Task: estimate the LDA result for In2Ga3As4Sb in R3m, rhombohedral.
Answer: unit cell volume (hexagonal axes) 765.7 Å³ and number of formula units Z 3

Task: estimate the r2SCAN result for aluminum arsenate in P-1, triclinic.
Answer: unit cell volume (Z = 6) 403.9 Å³

Q: What does PBEsol give for NbTi3Si2Ge2 in Pmmm?
A: The unit cell volume (Z = 1) is 121.6 Å³.

Q: What does r²SCAN+U give for LiMn2P5O16 in Pc, monoclinic?
A: The unit cell volume (48 atoms) is 609.6 Å³.

Task: estimate the MS2 result for intermetallic W2Ru3Pt3 in P-6m2, hexagonal.
Answer: unit cell volume (8 atoms) 113.8 Å³ and volume per atom 14.22 Å³

Task: estimate the LDA result for TaTiN2 in P4/mmm.
Answer: unit cell volume (4 atoms) 39.14 Å³ and volume per atom 9.785 Å³

Task: estimate the PBEsol result for intermetallic Zr3Mo in Immm, orthorhombic.
Answer: unit cell volume (Z = 2) 161.6 Å³ and volume per atom 20.21 Å³

Task: estimate the r²SCAN+D3 result for beta-germanium disulfide.
Answer: unit cell volume (Z = 16) 1242 Å³ and volume per atom 25.87 Å³

Q: What does LDA give for strontium lead tin oxide (SrPbSn2O6) in P4/mmm, tetragonal?
A: The unit cell volume is 133.1 Å³ and the number of atoms in the cell is 10.

Task: estimate the r²SCAN+rVV10 result for cesium lithium cadmium telluride (CsLiCdTe2) in Cccm, orthorhombic.
Answer: unit cell volume 671.4 Å³, number of formula units Z 4 and volume per atom 33.57 Å³

Task: estimate the PBEsol result for magnesium zinc sulfide (MgZn3S4) in I-42m, tetragonal.
Answer: unit cell volume 320.4 Å³ and number of formula units Z 2

Task: estimate the r²SCAN+rVV10 result for 1T-zirconium ditelluride in P-3m1, trigonal.
Answer: unit cell volume 92.73 Å³ and number of formula units Z 1

Task: estimate the r²SCAN+rVV10 result for FeGeOTe in Pbcm, orthorhombic.
Answer: unit cell volume 294.1 Å³, number of formula units Z 4 and volume per atom 18.38 Å³

Q: What does PBEsol give for HfTiGe2Si2 in C2, monoclinic?
A: The unit cell volume is 187.4 Å³ and the number of formula units Z is 2.

Task: estimate the PBEsol result for cesium sodium mercury antimonide (Cs2Na2HgSb2) in R-3m, rhombohedral.
Answer: unit cell volume (hexagonal axes, 21 atoms) 913.0 Å³ and volume per atom 43.48 Å³

Task: estimate the HSE03 result for Y4CS2 in Cmmm.
Answer: unit cell volume 315.1 Å³, number of atoms in the cell 14 and volume per atom 22.51 Å³

Q: What does SevenNet-l3i5 (machine-learned potential) give for ordered GaSb0.75P0.25 in P-43m, cubic?
A: The unit cell volume (8 atoms) is 216.3 Å³ and the volume per atom is 27.03 Å³.

Task: estimate the r²SCAN+SOC result for In2TeMoO8 in Cmmm, orthorhombic.
Answer: unit cell volume (24 atoms) 295.2 Å³

Task: estimate the r²SCAN+U result for strontium chromium oxide (Sr3Cr2O7) in I4/mmm, tetragonal.
Answer: unit cell volume 588.0 Å³ and number of formula units Z 4

Q: What does r²SCAN+U give for bismuth cobalt aluminum oxide (Bi2CoAlO6) in R3, rhombohedral?
A: The unit cell volume (hexagonal axes, 30 atoms) is 331.8 Å³.

Task: estimate the PBEsol result for potassium cadmium antimonide (KCdSb) in P63/mmc, hexagonal.
Answer: unit cell volume (6 atoms) 199.8 Å³

Task: estimate the PET-MAD-S 1.6 (machine-learned potential) result for hafnium platinum germanide (HfPtGe) in Pnma, orthorhombic.
Answer: unit cell volume (12 atoms) 201.4 Å³

Q: What does r2SCAN give for PrHS in P63/mmc, hexagonal?
A: The unit cell volume (Z = 2) is 104.9 Å³ and the volume per atom is 17.49 Å³.

Q: What does rVV10 give for cubic Laves phase LaPt2?
A: The unit cell volume (24 atoms) is 502.8 Å³ and the volume per atom is 20.95 Å³.

Task: estimate the r2SCAN result for La5NS4 in I4/mmm, tetragonal.
Answer: unit cell volume 486.5 Å³ and number of atoms in the cell 20

Task: estimate the SevenNet-l3i5 (machine-learned potential) result for Li2AuAgZn2 in P-6m2.
Answer: unit cell volume 97.04 Å³ and number of formula units Z 1

Task: estimate the HSE06 result for dysprosium copper oxide (DyCu31O48) in R3, rhombohedral.
Answer: unit cell volume (hexagonal axes) 2273 Å³ and number of atoms in the cell 240

Task: estimate the r2SCAN result for titanium tantalum carbide (Ti2TaC2) in C2/c, monoclinic.
Answer: unit cell volume 249.2 Å³, number of atoms in the cell 20 and volume per atom 12.46 Å³

Q: What does PET-OMAD-S (machine-learned potential) give for InSbTe2 in R-3m, rhombohedral?
A: The unit cell volume (hexagonal axes, 12 atoms) is 366.5 Å³ and the volume per atom is 30.54 Å³.

Task: estimate the PBEsol result for Ga5NP4 in I-4, tetragonal.
Answer: unit cell volume (20 atoms) 359.3 Å³

Task: estimate the PET-OMat-S (machine-learned potential) result for CaPb9Co2 in P6/mmm.
Answer: unit cell volume (12 atoms) 352.3 Å³

Task: estimate the EAM (force field) result for intermetallic NiCu2Al3 in Fmm2, orthorhombic (remark: doubtful: it relaxed to a cell whose proportions differ from the given one's by over 8%).
Answer: unit cell volume 355.9 Å³, number of atoms in the cell 24 and volume per atom 14.83 Å³